Formula  Symmetry  System  Theory  Remark  Result
tetragonal Ba3GeO5  I4/mcm, No. 140  point defect V_O, multiplicity 4, Wyckoff letter c, fractional position 0, 0, 0  DD-RSH-CAM  further charges may be stable; The perfect crystal gains by a distortion that a defect or a carrier set off in another calculation, so it is probably unstable at 0 K, and these numbers are for the undistorted form  (+1/+2) defect level above the top of the valence band 3.69 eV; (+1/+2) defect level below the bottom of the conduction band 2.31 eV; (0/+1) defect level above the top of the valence band 4.91 eV; (0/+1) defect level below the bottom of the conduction band 1.09 eV
monoclinic MgGe2O5  C2/c, No. 15  CB electrons  HSE06 + spin-orbit coupling  -  thermopower S with 1e+18 carriers/cm³ at 600 K -439 uV/K; thermopower S with 1e+19 carriers/cm³ at 600 K -246 uV/K; thermopower S with 1e+20 carriers/cm³ at 600 K -89 uV/K
rhombohedral NaBa3US6  R-3c, No. 167  -  r2SCAN+rVV10  -  main component V_zz of the EFG tensor at Na -0.75 ×10²¹ V/m²; quadrupole asymmetry parameter for sodium 0.00; absolute value of the nuclear quadrupole coupling constant of sodium 1.88 MHz; highest ν_NQR(Na) 0.942 MHz; main component V_zz of the EFG tensor at Ba -6.18 ×10²¹ V/m²; quadrupole asymmetry parameter for barium 0.71
GaSCl  P21/m  -  HSE06+D3  -  calculated density 2.953 g/cm^3; mean distance to the closest neighbouring atom 2.183 Å; a 5.583 Å; cell length b 3.663 Å; lattice parameter c 7.547 Å; angle β between the conventional lattice vectors a and c 90.48 °